DFT results

Calculations on orthorhombic CuMnCrSe₄ [Imma, No. 74] with DFT-r2SCAN yield a convex hull distance ΔE_hull of 0.0 meV atom⁻¹, an E_coh per atom of 3.65 eV/atom, a Fermi-level density of states of 0.29 per eV per atom, a band-structure Sommerfeld coefficient γ_band of 4.76 mJ/(mol K²) and a calculated density of 5.74 g/cm³.

With r²SCAN+rVV10, we obtain for SnTeSe [Pnma] a convex hull distance ΔE_hull of 85 meV atom⁻¹, an E_coh per atom of 3.12 eV/atom, a Fermi-level density of states of 0.12 per eV per atom, a band-structure Sommerfeld coefficient γ_band of 0.87 mJ/(mol K²), a calculated density of 5.65 g/cm³ and a formation energy with SOC of -0.232 eV/atom.

Calculations on BaGeSiS4 [P21/m] with r²SCAN+rVV10 yield a vibrational entropy S_vib at T = 50 K of 28.7 J/(mol K), a vibrational entropy S_vib at T = 100 K of 78.4 J/(mol K), a vibrational entropy S_vib at T = 200 K of 158.9 J/(mol K), a vibrational entropy S_vib at T = 298 K of 217.0 J/(mol K), a vibrational entropy S_vib at T = 600 K of 331.1 J/(mol K) and a vibrational entropy S_vib at T = 1000 K of 418.6 J/(mol K).

With DFT-r2SCAN, we obtain for tetragonal Hf₄MnBi₂ [I4/mcm, No. 140] a convex hull distance ΔE_hull of 0.0 meV atom⁻¹, an E_coh per atom of 5.06 eV/atom, a Fermi-level density of states of 0.48 per eV per atom, a band-structure Sommerfeld coefficient γ_band of 7.91 mJ/(mol K²), a calculated density of 12.24 g/cm³ and a formation energy with SOC of -0.287 eV/atom.